- HgZnAs4 in P1: r2SCAN+rVV10 net magnetic moment 0.00 μB per formula unit
- V₂Ru₂O₇ in Fd3̄m: PBE+U (remark: another spin order may be lower) net moment per formula unit 8.00 μB
- Rb₂(NH₂)Cl in R3̄m: r2SCAN+rVV10 net magnetic moment 0.00 μB per formula unit
- Li₃IrH₆ in P3̄1m: HSEsol total magnetic moment 0.00 μB/formula unit